Calculated properties

Formula	Space group	Method	Lowest optical phonon at the zone centre (negative if imaginary) [cm⁻¹]
AgAlCu	P3m1, trigonal	PET-OMat-S (machine-learned potential)	86.59